DFT results

* Fe4Ni5Zn [Pmmm], (110) surface, slab: large: DFT-r2SCAN C adsorption energy (r2SCAN) 2.36 eV, O adsorption energy (r2SCAN) -0.76 eV, r2SCAN adsorption energy of C relative to that of O 3.12 eV